Simulation summary

| compound | symmetry | case | theory | result |
|---|---|---|---|---|
| TiGe2O6 | C2/c | - | r²SCAN | lattice thermal conductivity in r2SCAN at 300 K in the best direction 4.86 W/(m K) |
| La2Zr2O7 | Fd-3m | - | r²SCAN | lattice thermal conductivity in r2SCAN at 300 K in the best direction 2.35 W/(m K) |
| triclinic yttrium tungstate | No. 2 | temperature: 300 | r²SCAN | lattice thermal conductivity in r2SCAN at 300 K in the best direction 1.61 W/(m K); mean lattice thermal conductivity with one isotope of each element at 300 K by the Boltzmann equation in r2SCAN 1.45 W/(m K); share of the heat-carrying phonons' scattering that is by four-phonon collisions at 300 K by the Boltzmann equation in r2SCAN 15.9 %; free path beyond which half of the heat is carried at 300 K by the Boltzmann equation in r2SCAN 8.5 nm; lattice thermal conductivity along a at 300 K by the Boltzmann equation in r2SCAN 1.52 W/(m K); lattice thermal conductivity along b at 300 K by the Boltzmann equation in r2SCAN 1.55 W/(m K) |
| delafossite YCuO2 | No. 166 | - | r²SCAN | lattice thermal conductivity in r2SCAN at 300 K in the best direction 24.83 W/(m K) |